Calculated properties

| compound | symmetry | system | method | static refractive index in the independent-particle approximation | zero-frequency birefringence at the independent-particle level |
|---|---|---|---|---|---|
| MgFeScO4 | R3m, #160 | gap: HSE06, wavelength: 193, thickness: 500 | r²SCAN+U with independent particles and HSE06's gap, at long wavelengths | 1.99 | 0.046 |